compound	space group	theory	result
FrSnBr3	Pm-3m, No. 221	HSE06	calculated direct gap E_g^dir 0.72 eV; calculated energy gap including spin-orbit interaction 0.34 eV; calculated lowest direct bandgap including spin-orbit interaction 0.34 eV
hexagonal lanthanum oxide	-	BEEF-vdW	modulus of elasticity in shear (isotropic) 36.7 GPa; E_iso 99.0 GPa; isotropic Poisson's ratio 0.350; C11 190 GPa; C12 112 GPa; C13 74.9 GPa